First-principles data

* Ni2RuIr (I-4m2): r²SCAN unscreened intraband plasma energy 5.87 eV, unscreened plasma energy (minimum over polarisation directions) 3.45 eV, −Re(ε)/Im(ε) at a wavelength of 633 nm 0.49, total solar absorptance of an opaque surface 25 %, visible light transmittance of a 10 nm film 7 %, width of the energy range where the principal components of Re ε differ in sign 0.00 eV
* BiGaHf2Pt2 (I-42d): GGA-PBEsol bulk modulus B_0 143 GPa
* O4SrTb2 (Pnma): r2SCAN shifted to the HSE06 gap long-wavelength limit of the optical refractive index n_∞ 1.93, electronic dielectric constant 3.71, refractive index at a wavelength of 589 nm 1.96, long-wavelength birefringence 0.037, Δn at 589 nm 0.040, reciprocal dispersive power 44
* F5HgPd (C2/c): r²SCAN effective hole mass along the crystallographic c axis 0.36 m₀
* Mg2N3Ta (C2/c), Si on the N site (SiN) (next to 3 Mg and 2 Ta), 1/24 substitution: HSE (remark: doubtful) calculated widest gap in the density of states around E_F 0.885 eV
* Cl6HfHg3S2 (P21/c): AMSET (on r2SCAN's bands) electron mobility in the photodiode 5.5 cm² V⁻¹ s⁻¹, mobility μ_p of holes in the photodiode material 0.8 cm² V⁻¹ s⁻¹
* Fm-3m PtSn2(111) on Cmce Bi2TeO6(010): r2SCAN+rVV10 shortest nearest-neighbor distance across the interface 2.09 Å, interface dipole Δ -0.83 eV
* AsNi2Sb (Pbcm): r²SCAN As 4s orbital occupancy per atom 1.7, As 4s-band center vs. E_F (occupied states) -11.70 eV, As 4p orbital occupancy per atom 3.7, As 4p-band center vs. E_F (occupied states) -4.27 eV